First-principles data

compound	space group	functional	result
BaSi3O7	C2	r2SCAN	unit cell volume (22 atoms) 306.2 Å³; volume per atom 13.92 Å³
MgH2WO5	P-1	MACE-MPA-0 (machine-learned potential)	unit cell volume 225.6 Å³; number of atoms in the cell 18
hcp Ta	P63/mmc	SevenNet-0 (machine-learned potential)	unit cell volume (2 atoms) 37.59 Å³; volume per atom 18.79 Å³
CaAg6Ge2	P-3m1	r2SCAN+rVV10	unit cell volume 169.2 Å³; number of atoms in the cell 9; volume per atom 18.80 Å³